{"compound": "In2SiO5", "space_group": "Pnnm", "system": "at 300 K", "method": "r²SCAN", "frequency below which heat is carried (50%) [cm-1]": 55, "frequency below which heat is carried (90%) [cm-1]": 142}
{"compound": "BeCdSn2As4", "space_group": "I-4", "system": "at 300 K", "method": "r2SCAN+rVV10", "frequency below which heat is carried (50%) [cm-1]": 39, "frequency below which heat is carried (90%) [cm-1]": 85}
{"compound": "Ba2BiInS5", "space_group": "Cmc21", "system": "at 300 K", "method": "r2SCAN+rVV10", "frequency below which heat is carried (50%) [cm-1]": 33, "frequency below which heat is carried (90%) [cm-1]": 97}
{"compound": "HgCdS2", "space_group": "Pna21", "system": "at 300 K", "method": "r2SCAN+rVV10", "frequency below which heat is carried (50%) [cm-1]": 34, "frequency below which heat is carried (90%) [cm-1]": 103}
{"compound": "Ba2Hf3O8", "space_group": "C2/m", "system": "at 600 K", "method": "r²SCAN", "frequency below which heat is carried (50%) [cm-1]": 46, "frequency below which heat is carried (90%) [cm-1]": 147}
{"compound": "ordered CaTe0.2Se0.8", "space_group": "I4/m", "system": "at 300 K", "method": "r2SCAN+rVV10", "frequency below which heat is carried (50%) [cm-1]": 59, "frequency below which heat is carried (90%) [cm-1]": 120}
{"compound": "BaAuO2", "space_group": "C2/m", "system": "at 600 K", "method": "r²SCAN", "frequency below which heat is carried (50%) [cm-1]": 51, "frequency below which heat is carried (90%) [cm-1]": 318}
{"compound": "zircon-type ScAsO4", "space_group": "I41/amd", "system": "at 300 K", "method": "r²SCAN", "frequency below which heat is carried (50%) [cm-1]": 102, "frequency below which heat is carried (90%) [cm-1]": 261}
{"compound": "KSmHP3O10", "space_group": "P-1", "system": "at 300 K", "method": "r²SCAN", "frequency below which heat is carried (50%) [cm-1]": 41, "frequency below which heat is carried (90%) [cm-1]": 170}
{"compound": "LaInO3", "space_group": "P63cm", "system": "at 300 K", "method": "r²SCAN", "frequency below which heat is carried (50%) [cm-1]": 46, "frequency below which heat is carried (90%) [cm-1]": 111}
{"compound": "Ti3Si", "space_group": "P42/n", "system": "at 600 K", "method": "r²SCAN", "frequency below which heat is carried (50%) [cm-1]": 67, "frequency below which heat is carried (90%) [cm-1]": 149}
{"compound": "MgNi2O3", "space_group": "Immm", "system": "at 300 K", "method": "r2SCAN+U", "frequency below which heat is carried (50%) [cm-1]": 74, "frequency below which heat is carried (90%) [cm-1]": 242}